{"formula": "amorphous Si4O5N2", "case": "Cu on Si's site, mean over sites", "xc": "HSE", "remark": "this method missed its lab check in oxides; a learned potential made the glass; HSE06 spreads holes too much in silica; only 1 of 6 sites gave a value", "vertical trap level above the valence band edge for q = 0 → -1 [eV]": 2.27, "vertical CTL (0 → -1) depth from the CBM [eV]": 3.68, "vertical trap level above the valence band edge for q = -1 → 0 [eV]": 0.51, "vertical CTL (-1 → 0) depth from the CBM [eV]": 5.10}
{"formula": "AgSn2Se4", "sg": "I-4", "xc": "r²SCAN+rVV10", "unscreened Drude plasma energy [eV]": 2.43, "lowest bare plasma energy over all polarisations [eV]": 0.63, "lowest plasmon excitation energy [eV]": 0.87, "interband absorption onset energy [eV]": 1.00, "spectral width of the transmission window above the plasmon [eV]": 0.14, "solar absorptance of an opaque sample [%]": 68}
{"formula": "iridium fluoride IrF4", "sg": "P2_12_12_1, no. 19", "xc": "HSE", "calculated band-gap energy [eV]": 2.2}
{"formula": "non-crystalline Si0.84Al0.16O1.646N0.183", "xc": "r²SCAN with HSE06's shift", "remark": "a learned potential made the glass", "calculated Eg (Tauc) [eV]": 6.385, "optical constant n at 633 nm": 1.532}
{"formula": "BiTaO4", "sg": "P-1", "case": "(01-1) surface, ending in O over O and TaO", "xc": "r²SCAN", "surface energy per unit area [J m-2]": 1.1}
{"formula": "chalcopyrite CuBSe2", "case": "under uniaxial strain of -1.5% in the [001] direction", "xc": "GGA-PBEsol", "minimum optical phonon frequency ω_min at the Γ point (imaginary modes negative) [cm⁻¹]": 71.03, "orientation-averaged phonon thermal conductivity at 300 K [W m-1 K-1]": 7.821, "phonon thermal conductivity κph in the plane normal to c at 300 K [W m-1 K-1]": 7.657, "lattice thermal conductivity parallel to c (300 K) [W m-1 K-1]": 8.148, "orientation-averaged phonon thermal conductivity at 300 K for isotopically pure material [W m-1 K-1]": 8.151}
{"formula": "Sc3Ni8Sn", "sg": "P3m1", "xc": "r²SCAN", "net magnetization [Bohr magnetons per atom]": 0.0}
{"formula": "Xe(100) on a PbS(100) substrate", "xc": "r²SCAN+rVV10 with HSE06 band edges", "VBO (Xe relative to PbS) [eV]": -3.68, "CBO (Xe relative to PbS) [eV]": 2.84}